{"formula": "Hg2TeF5", "sg": "#5", "xc": "r2SCAN+rVV10", "net moment [μB per formula unit]": 0.00}
{"formula": "MnNi2Pt", "sg": "#123", "xc": "r²SCAN", "net moment per formula unit [μB]": 5.4}
{"formula": "Ag3AsS4", "sg": "Pmn21", "xc": "r²SCAN", "total spin moment per formula unit [μB]": 0.00}
{"formula": "hexagonal yttrium orthoferrite", "sg": "#185", "xc": "r2SCAN+U", "remark": "the magnetic order is undecided", "net moment [μB/formula unit]": 0.00}
{"formula": "RhCo", "sg": "#123", "xc": "PBE", "total magnetic moment per formula unit [μB]": 1.63}
{"formula": "V4Mn3Mo", "sg": "#229", "xc": "LDA (VWN)", "magnetic moment per formula unit [μB]": 0.33}
{"formula": "NdOI", "sg": "P4/nmm", "xc": "HSE06+D3(BJ)", "remark": "other calculations of this phase find no net moment", "net moment per formula unit [μB]": 3.0}
{"formula": "Eu2LuS3", "sg": "P-3m1", "xc": "r²SCAN", "remark": "the magnetic order is undecided", "magnetic moment [μB per formula unit]": 13.94}